Calculated properties

GeSi3 in No. 63 (biaxial ε_∥ = -2.25%, (001) plane) was studied in LDA, where its E_strain equals 13.35 meV/atom and its average in-plane stress (tensile positive) equals -4.639 GPa.

wadsleyite-type O4SiZn2 (biaxial ε_∥ = -3%, (001) plane) was studied in r²SCAN, where its E_strain equals 18.13 meV/atom and its average in-plane stress (tensile positive) equals -10.36 GPa.

Within SevenNet-0 (machine-learned potential), NpS in Fm-3m (+1.6% biaxial strain in the (001) plane) is found to have an E_strain of 6.670 meV/atom and an average in-plane stress (tensile positive) of 3.068 GPa.

Within vdW-DF3-opt1, MgSe2Sr in No. 166 ((0001) biaxial strain, ε_∥ = +1.5%, ε_⊥ = 0) is found to have an E_strain of 4.065 meV/atom and an average in-plane stress (tensile positive) of 1.773 GPa.

coesite (O2Si) (biaxial ε_∥ = -1.2%, (100) plane) was studied in PET-OMAD-S (machine-learned potential), where its E_strain equals 2.043 meV/atom and its average in-plane stress (tensile positive) equals -2.340 GPa.

Within SevenNet-0 (machine-learned potential), Ca2HfTiO6 in I4/m (+0.8% uniaxial strain along [100]) is found to have an E_strain of 0.459 meV/atom and a σ_uniaxial (tensile > 0) of 1.496 GPa.

Within PET-OMat-S (machine-learned potential), S3Te2Zn5 in No. 5 (+3% uniaxial deformation along [010], cell otherwise fixed) is found to have an E_strain of 5.091 meV/atom and a σ_uniaxial (tensile > 0) of 2.265 GPa.

Ti3VN4 in Cmmm (-2.25% biaxial strain in the (001) plane) was studied in GFN1-xTB (tight binding), where its E_strain equals 9.313 meV/atom and its average in-plane stress (tensile positive) equals -8.752 GPa.

Sr6AlFeO2 in Fm-3m (-1.5% uniaxial strain along [111], other dimensions held) was studied in BEEF-vdW (remark: doubtful), where its E_strain equals 1.510 meV/atom and its σ_uniaxial (tensile > 0) equals -1.139 GPa.

Within r²SCAN, LN-type O3SnZn (biaxial ε_∥ = +2%, (11-20) plane) is found to have an E_strain of 8.312 meV/atom and an average in-plane stress (tensile positive) of 5.772 GPa.

Within PET-OMAD-S (machine-learned potential), CuO3Sr2 in No. 71 (biaxial ε_∥ = +2%, (010) plane) is found to have an E_strain of 6.767 meV/atom and an average in-plane stress (tensile positive) of 3.652 GPa.

Within r2SCAN+D3(BJ), InGaSeTe in P3m1 (-1% biaxial strain in the (0001) plane) is found to have an E_strain of 1.664 meV/atom and an average in-plane stress (tensile positive) of -0.903 GPa.

Within PET-OMat-S (machine-learned potential), fluorite-type H2La ((110) biaxial strain, ε_∥ = +3%, ε_⊥ = 0) is found to have an E_strain of 11.98 meV/atom and an average in-plane stress (tensile positive) of 3.943 GPa.

CePt2Zn3 in No. 191 (biaxial ε_∥ = -3%, (0001) plane) was studied in MACE-MPA-0 (machine-learned potential), where its E_strain equals 17.59 meV/atom and its average in-plane stress (tensile positive) equals -5.623 GPa.

wurtzite MgSe in P63mc (-2.25% uniaxial strain along [1-100], other dimensions held) was studied in PBEsol, where its E_strain equals 2.979 meV/atom and its σ_uniaxial (tensile > 0) equals -1.579 GPa.

rhombohedral FeLaO3 in No. 167 (uniaxially strained by -1% along [0001]) was studied in PET-OMat-S (machine-learned potential), where its E_strain equals 0.798 meV/atom and its σ_uniaxial (tensile > 0) equals -2.082 GPa.

Within PBEsol, BaHSb in No. 1 (biaxial ε_∥ = +1.5%, (010) plane) (remark: doubtful) is found to have an E_strain of 1.458 meV/atom.

Within r²SCAN, BiF6Tl in No. 148 ((10-10) biaxial strain, ε_∥ = +2.4%, ε_⊥ = 0) is found to have an E_strain of 2.855 meV/atom and an average in-plane stress (tensile positive) of 1.063 GPa.

CuLu3O6 in No. 2 (uniaxially strained by +2% along [100]) was studied in PBEsol, where its E_strain equals 2.454 meV/atom and its σ_uniaxial (tensile > 0) equals 3.224 GPa.

Within PET-MAD-S 1.6 (machine-learned potential), Ge4NbTa2Ti3 in No. 38 (biaxial ε_∥ = -2%, (001) plane) is found to have an E_strain of 11.44 meV/atom and an average in-plane stress (tensile positive) of -5.839 GPa.

Within PBEsol+D3(BJ), CaClO2Sb in No. 11 (biaxial ε_∥ = -1%, (001) plane) is found to have an E_strain of 1.273 meV/atom and an average in-plane stress (tensile positive) of -1.002 GPa.

Within PBEsol, Al2As2InP in No. 156 (+2% uniaxial deformation along [0001], cell otherwise fixed) is found to have an E_strain of 3.908 meV/atom and a σ_uniaxial (tensile > 0) of 2.638 GPa.

AlGa2N4Sc in No. 65 (biaxial ε_∥ = +3%, (010) plane) was studied in PBEsol, where its E_strain equals 17.11 meV/atom and its average in-plane stress (tensile positive) equals 9.213 GPa.

Bi2O2Se in No. 139 (uniaxially strained by -1.5% along [100]) was studied in LDA, where its E_strain equals 1.687 meV/atom and its σ_uniaxial (tensile > 0) equals -1.924 GPa.